Simulation summary

Ca3Co4P4(100) surface [I-43m], a half-occupied layer of Ca termination above 2 Co by r2SCAN => work function φ 2.74 eV